{"formula": "Cu2GaInNi4", "sg": "I4/mmm, no. 139", "xc": "rev-vdW-DF2", "volume of the conventional unit cell [Å³]": 198.0, "number of formula units Z": 2, "volume per atom [Å³]": 12.37}
{"formula": "alpha-TiO", "sg": "C2/m", "xc": "r2SCAN", "volume of the conventional unit cell (Z = 10) [Å³]": 214.0, "volume per atom [Å³]": 10.70}